r²SCAN run on Mg2CuZn (space group Cmcm) finished: C44 = 20.8 GPa, C55 = 39.0 GPa, C66 = 43.4 GPa
r²SCAN run on AlMgBO4 (space group Pnma, #62) finished: C44 = 137 GPa, C55 = 112 GPa, C66 = 101 GPa
r²SCAN run on Al5Ag7Ba (space group Imm2, #44) finished: C11 = 144 GPa, C12 = 50.6 GPa, C13 = 53.1 GPa, C22 = 139 GPa, C23 = 47.1 GPa, C33 = 141 GPa
r²SCAN run on NpNa4O5 (space group I4/m, #87) finished: C16 = -5.9 GPa